DFT results

Mg2Si (Fm-3m) was studied in B3LYP, where its cell volume equals 257.6 Å³, its number of atoms in the cell equals 12 and its volume per atom equals 21.47 Å³. Within DFT (PBEsol), Zr6CoAl2 (P-62m, hexagonal) is found to have a unit cell volume of 175.6 Å³, a number of formula units Z of 1 and a volume per atom of 19.51 Å³. Within DFT (r2SCAN), Ca4Mg2SSe5 (C2/m, monoclinic) is found to have a volume of the unit cell of 571.9 Å³ and a number of formula units Z of 2. ZnSe was studied in AM05, where its volume of the conventional unit cell (Z = 4) equals 185.2 Å³.